Calculated properties

| Formula | Space group | Theory | Remark | Result |
|---|---|---|---|---|
| Cs5AuBi2 intermetallic | #166 | r²SCAN | - | electronic band gap at the r2SCAN level without SOC 0.98 eV |
| amorphous Si55B29H11C5 at 2.268 g/cm³ | - | r²SCAN+rVV10 | a learned potential made the glass; this method failed its lab check; its conductivities tend to be low | thermal conductivity at room temperature from Allen-Feldman theory 0.700 W/m-K; heat diffusivity at room temperature 0.367 mm²/s |